Simulation summary

InGaSeS (P-3m1)
functional: r²SCAN+rVV10
gap slope with pressure: -17.0 meV/GPa
calculated gap slope with log volume: 0.47 eV
calculated least direct gap slope with log volume: 0.47 eV
hydrostatic bulk modulus: 27.8 GPa

Sm3(BO3)S3 (P-1, triclinic)
functional: r2SCAN meta-GGA
remark: 4f levels left out
gap slope with pressure: -23.0 meV/GPa
calculated gap slope with log volume: 2.25 eV
calculated least direct gap slope with log volume: 2.17 eV
hydrostatic bulk modulus: 97.9 GPa

Ag2Cr2SbS6 (C2/m, monoclinic)
functional: r2SCAN meta-GGA
gap slope with pressure: -17.8 meV/GPa
calculated gap slope with log volume: 0.90 eV
calculated least direct gap slope with log volume: -0.17 eV
log moment slope with log volume: 0.56
hydrostatic bulk modulus: 50.4 GPa

Ca2TaN3 (Cmc21, orthorhombic)
functional: r2SCAN meta-GGA
gap slope with pressure: -13.7 meV/GPa
calculated gap slope with log volume: 1.64 eV
calculated least direct gap slope with log volume: 1.92 eV
hydrostatic bulk modulus: 120 GPa

Tl2TeS3 (Pnma, orthorhombic)
functional: r²SCAN+rVV10
gap slope with pressure: -91.9 meV/GPa
calculated gap slope with log volume: 2.02 eV
calculated least direct gap slope with log volume: 1.56 eV
hydrostatic bulk modulus: 22.0 GPa

SrCoZr2N4 (Cmcm, orthorhombic)
functional: r2SCAN meta-GGA
gap slope with pressure: -9.5 meV/GPa
calculated gap slope with log volume: 1.62 eV
calculated least direct gap slope with log volume: 1.42 eV
log moment slope with log volume: 0.63
hydrostatic bulk modulus: 170 GPa

NaNS2O4F2 (P21/c, monoclinic)
functional: r2SCAN meta-GGA
gap slope with pressure: 84.3 meV/GPa
calculated gap slope with log volume: -0.92 eV
calculated least direct gap slope with log volume: -0.92 eV
hydrostatic bulk modulus: 10.9 GPa

C5H5AgO4 (P21, monoclinic)
functional: r²SCAN+rVV10
gap slope with pressure: -0.1 meV/GPa
calculated gap slope with log volume: 0.00 eV
calculated least direct gap slope with log volume: 0.99 eV
hydrostatic bulk modulus: 17.1 GPa

CuFe3(PO4)4 (Pm, monoclinic)
functional: r²SCAN+U
gap slope with pressure: 17.1 meV/GPa
calculated gap slope with log volume: -0.94 eV
log moment slope with log volume: 0.02
hydrostatic bulk modulus: 55.1 GPa

Sr3MgGe2O8 (C2/c, monoclinic)
functional: r2SCAN meta-GGA
gap slope with pressure: 30.3 meV/GPa
calculated gap slope with log volume: -2.90 eV
calculated least direct gap slope with log volume: -2.90 eV
hydrostatic bulk modulus: 96.0 GPa

Mg2SiS4 (I-42m, tetragonal)
functional: r2SCAN meta-GGA
gap slope with pressure: -28.8 meV/GPa
calculated gap slope with log volume: 1.13 eV
hydrostatic bulk modulus: 39.0 GPa

SiBPN4 (R3, rhombohedral)
functional: r2SCAN meta-GGA
gap slope with pressure: 13.0 meV/GPa
calculated gap slope with log volume: -2.87 eV
calculated least direct gap slope with log volume: -2.76 eV
hydrostatic bulk modulus: 222 GPa

KAlO2 (Fd-3m, cubic)
functional: r2SCAN meta-GGA
gap slope with pressure: 42.8 meV/GPa
calculated gap slope with log volume: -4.27 eV
calculated least direct gap slope with log volume: -4.28 eV
hydrostatic bulk modulus: 99.6 GPa

ilmenite NaSbO3 (R-3, rhombohedral)
functional: r2SCAN meta-GGA
gap slope with pressure: 54.9 meV/GPa
calculated gap slope with log volume: -4.07 eV
calculated least direct gap slope with log volume: -4.38 eV
hydrostatic bulk modulus: 74.2 GPa

Na2O2·8H2O (C2/c, monoclinic)
functional: r²SCAN+rVV10
gap slope with pressure: 196 meV/GPa
calculated gap slope with log volume: -5.66 eV
calculated least direct gap slope with log volume: -5.71 eV
hydrostatic bulk modulus: 28.8 GPa

C8H10Li4O13 (C2221)
functional: r²SCAN+rVV10
gap slope with pressure: -106 meV/GPa
calculated gap slope with log volume: 3.21 eV
hydrostatic bulk modulus: 30.3 GPa

Sr3Cu2Sc2O5S2 (I4/mmm)
functional: r2SCAN meta-GGA
gap slope with pressure: 76.3 meV/GPa
calculated gap slope with log volume: -7.29 eV
calculated least direct gap slope with log volume: -7.29 eV
hydrostatic bulk modulus: 95.6 GPa

C9H10NO9Tb (P-1, triclinic)
functional: r²SCAN+rVV10
remark: 4f levels left out
gap slope with pressure: -91.4 meV/GPa
calculated gap slope with log volume: 1.53 eV
calculated least direct gap slope with log volume: 1.26 eV
hydrostatic bulk modulus: 16.7 GPa

RbCuNb3Cl9 (P-1, triclinic)
functional: r2SCAN meta-GGA
gap slope with pressure: 44.0 meV/GPa
calculated gap slope with log volume: -1.07 eV
calculated least direct gap slope with log volume: -1.09 eV
hydrostatic bulk modulus: 24.3 GPa

Sc2Te3 (Immm)
functional: r²SCAN+rVV10
gap slope with pressure: -101 meV/GPa
calculated gap slope with log volume: 3.78 eV
calculated least direct gap slope with log volume: 0.40 eV
hydrostatic bulk modulus: 37.4 GPa

ZnS (R3m)
functional: r2SCAN meta-GGA
gap slope with pressure: 58.7 meV/GPa
calculated gap slope with log volume: -4.61 eV
calculated least direct gap slope with log volume: -4.61 eV
hydrostatic bulk modulus: 78.5 GPa
observed: ZnS (phase not stated): pressure slope of the gap = 57 meV/GPa (direct gap); ZnS (sphalerite, F-43m): bulk modulus = 77.1 GPa (298 K, adiabatic, from single-crystal constants)

TlF (Pbcm, orthorhombic)
functional: r²SCAN+rVV10
gap slope with pressure: -140 meV/GPa
calculated gap slope with log volume: 3.03 eV
calculated least direct gap slope with log volume: 2.79 eV
hydrostatic bulk modulus: 21.6 GPa
observed: bulk modulus = 19.1 GPa

Ru2OF5 (P3121, trigonal)
functional: r2SCAN meta-GGA
gap slope with pressure: 4.8 meV/GPa
calculated gap slope with log volume: -0.26 eV
calculated least direct gap slope with log volume: -0.21 eV
log moment slope with log volume: 0.48
hydrostatic bulk modulus: 55.0 GPa

ZnAlF5·2H2O (Imma)
functional: r2SCAN meta-GGA
gap slope with pressure: 28.6 meV/GPa
calculated gap slope with log volume: -2.06 eV
calculated least direct gap slope with log volume: -3.04 eV
hydrostatic bulk modulus: 71.9 GPa